DFT results

formula & space group & functional & refractive index for light polarized at θ = 3° from z and φ = 0° from x & refractive index for light polarized along the b axis & refractive index for light polarized at θ = 87° from z and φ = 180° from x \\
\hline
KLaSiS4 & P21 & r²SCAN & 1.940 & 2.148 & 2.190 \\